Computed values

Calculations on the (103) CuPd2Ni2 surface (space group I4/mmm) with r2SCAN yield a surface energy of 1.8 J/m².
Calculations on the (20-21) surface of CoNiAs2 (space group P-3m1) with r2SCAN yield a surface energy of 1.0 J/m².
Calculations on the (013) WLu2O6 surface (space group P2/c) (outermost layer a half-occupied layer of O, subsurface O) with r2SCAN yield a surface energy of 1.0 J/m².
With r2SCAN, we obtain for the (010) Al3ScN4 surface (space group Cm) (outermost layer Al3ScN4, subsurface Al3ScN4) a surface energy of 1.9 J/m².
With HSE06, we obtain for the (11-20) Al4GaP2As3 surface (space group R3m) (film thickness 7.9 Å) a surface energy of 0.8 J/m².
Calculations on the (001) scheelite-type BiLiF4 surface (outermost layer 2 F, subsurface LiBi) with r2SCAN yield a surface energy of 0.6 J/m².
With HSE06, we obtain for the (001) surface of Sr2Ga3 (space group Cmcm) (4.3 Å film) (remark: doubtful: it includes the strain energy of another functional's geometry) a surface energy of 0.7 J/m².
Calculations on the (11-20) ε′-FeH surface (film thickness 3.9 Å) with r2SCAN yield a surface energy of 1.8 J/m².
With r2SCAN, we obtain for the (110) Sn2Nd2Ca4CO surface (space group P4/mmm) a surface energy of 0.9 J/m².
Calculations on the (10-13) Cu3RbSe2 surface (space group P-3m1) with r2SCAN yield a surface energy of 0.3 J/m².
With r2SCAN, we obtain for the (0001) hexagonal VSi2 surface (outermost layer VSi2, subsurface VSi2) a surface energy of 2.1 J/m².
Calculations on the (110) Co3Ti2Sc surface (space group P4/mmm) (film thickness 8.4 Å) with r2SCAN+rVV10 (remark: doubtful: it includes the strain energy of another functional's geometry) yield a surface energy of 2.4 J/m².
With EAM (force field), we obtain for the (11-20) PdCo6Fe surface (space group P3m1) (film thickness 6.3 Å) a surface energy of 2.0 J/m².
With r2SCAN, we obtain for the (20-1) ReNb35N18 surface (space group Cm) a surface energy of 2.6 J/m².
Calculations on the (110) Te8S surface (space group C2) with r2SCAN yield a surface energy of 0.2 J/m².
With r2SCAN+rVV10, we obtain for the (010) PS2 surface (space group P2_1) a surface energy of 0.2 J/m².
With r2SCAN+U, we obtain for the (001) surface of Ba3LaMo3O12 (space group P-1) a surface energy of 0.5 J/m².
With r2SCAN+rVV10, we obtain for the (0001) surface of BaMg2Bi2 (space group P-3m1) (ending in Mg over Bi) a surface energy of 0.6 J/m².
Calculations on the (101) PdTa surface (space group P4/nmm) (outermost layer Ta, subsurface Pd) with r2SCAN yield a surface energy of 2.6 J/m².
Calculations on the (010) ZrIn2F6 surface (space group C2/m) (film thickness 3.9 Å) with r2SCAN yield a surface energy of 0.2 J/m².
With r2SCAN, we obtain for the (10-10) π-phase Al9FeMg3Si5 surface (non-spin-polarized) a surface energy of 1.0 J/m².
Calculations on the (100) NiYC2 surface (space group Amm2) (outermost layer a half-occupied layer of Y, subsurface NiC2) with r2SCAN yield a surface energy of 2.0 J/m².
Calculations on the (112) TaAgN2 surface (space group I-42d) with r2SCAN (remark: may be polar) yield a surface energy of 2.0 J/m².
With r2SCAN, we obtain for the (10-14) surface of ZrNbC2 (space group R-3m) a surface energy of 1.6 J/m².
Calculations on the (010) surface of TlHgCl3 (space group Pnma) (6.4 Å film) with HISS (remark: doubtful: it includes the strain energy of another functional's geometry) yield a surface energy of 0.1 J/m².
Calculations on the (100) surface of YInO3 (space group Pnma) (8.7 Å film) with MS0 (remark: doubtful: it includes the strain energy of another functional's geometry) yield a surface energy of 1.3 J/m².
With r2SCAN, we obtain for the (010) WY2C2 surface (space group C2/c) a surface energy of 1.5 J/m².
With r2SCAN, we obtain for the (100) tetragonal CoMg2H5 surface (non-spin-polarized) a surface energy of 0.9 J/m².
Calculations on the (001) TiHfAs surface (space group I4/mmm) with r2SCAN yield a surface energy of 2.1 J/m².
With PBEsol, we obtain for the (110) Nb3Ti2Hf surface (space group Cmmm) a surface energy of 2.1 J/m².
Calculations on the (12-32) Rh3NiCe2 surface (space group R-3m) with r2SCAN yield a surface energy of 1.5 J/m².
With r2SCAN, we obtain for the (010) Hf2O surface (space group Pnnm) a surface energy of 2.0 J/m².